Ti5Si4 (001) (P4_12_12)/MgTa2O6 (100) (P4_2/mnm); r2SCAN+rVV10 (remark: this method failed a lab check: work of separation); interfacial work of separation 1.95 J m⁻²
Sr2Pt4Ga3Al (P-4m2); r2SCAN; stiffness matrix element C11 118 GPa; stiffness matrix element C12 66.9 GPa; stiffness matrix element C13 103 GPa; stiffness matrix element C33 139 GPa; stiffness matrix element C44 46.9 GPa; stiffness matrix element C66 1.0 GPa
RbTaVO5F (Cc); r2SCAN; ΔE_f -2.78 eV atom⁻¹
Y2VO4(AsO4) (I-4m2); r2SCAN; modulus of rigidity (G) 56.1 GPa; modulus of elasticity in tension 148 GPa; Poisson's ratio ν 0.32; theoretical density 4.52 g/cm3; inverse volume compressibility 136 GPa; elastic anisotropy index Aᵁ 2.3
Mo2SSe3 (Pmm2); r2SCAN+D3(BJ); cell volume per atom 19.9 Å^3/atom
MgIrIn (P4_2/mmc); r2SCAN (remark: metallic, and in good metals electrons carry most of the heat); ratio of bulk modulus to shear modulus 1.93; longitudinal wave velocity 4.58 km/s; transverse wave speed c_T 2.54 km/s; average sound velocity 2.83 km/s; T_Debye 308 K; κ_min 0.72 W/(m K)
RhI3 (C2/m); r2SCAN+rVV10; mean Bader charge on rhodium atoms 0.29 e; mean Bader charge on iodine atoms -0.10 e
LiGaCr4Se8 (F-43m); r2SCAN; stiffness matrix element C11 96.5 GPa; stiffness matrix element C12 49.9 GPa; stiffness matrix element C44 38.5 GPa